Computed values

| Formula | Space group | Functional | Result |
|---|---|---|---|
| tetragonal Pd9 Sc2 Ta1 | P4/mmm | r2SCAN | energy above the convex hull 0.0 meV per atom; cohesive energy 5.18 eV/atom; DOS(E$_F$) 0.15 per eV per atom; unrenormalised electronic heat capacity coefficient 4.2 mJ/(mol K²); crystallographic density D$_x$ 10.97 g/cm³; formation energy per atom including spin-orbit coupling -0.767 eV/atom |
| cubic Ca1 Cu1 La1 Pt1 | F$\bar{4}$3m | r2SCAN | energy above the convex hull 92 meV per atom; cohesive energy 4.51 eV/atom; DOS(E$_F$) 0.64 per eV per atom; unrenormalised electronic heat capacity coefficient 6.04 mJ/(mol K²); crystallographic density D$_x$ 7.97 g/cm³; formation energy per atom including spin-orbit coupling -0.592 eV/atom |
| cubic Al2 O1 Ti6 | Fm$\bar{3}$m | r2SCAN | energy above the convex hull 17 meV per atom; cohesive energy 5.14 eV/atom; DOS(E$_F$) 0.12 per eV per atom; unrenormalised electronic heat capacity coefficient 2.61 mJ/(mol K²); crystallographic density D$_x$ 4.40 g/cm³ |
| hexagonal Sr1 Tl2 | P6$_3$/mmc | r2SCAN | energy above the convex hull 0.0 meV per atom; cohesive energy 2.43 eV/atom; DOS(E$_F$) 0.18 per eV per atom; unrenormalised electronic heat capacity coefficient 1.32 mJ/(mol K²); crystallographic density D$_x$ 8.72 g/cm³; formation energy per atom including spin-orbit coupling -0.504 eV/atom |